DFT results

HSE06 gives a S-on-O substitution paired with a Sn-on-Si substitution in quartz (SiO2) (space group P3221) (remark: S_O–Sn_Si(+3) may not be converged; S_O(+2) may not be converged; the host may rearrange around S_O(+2)) an Eb (> 0 is attractive) for S_O^•• + Sn_Si^× + h⁺ ⇌ (S_O–Sn_Si)^••• of 2.73 eV.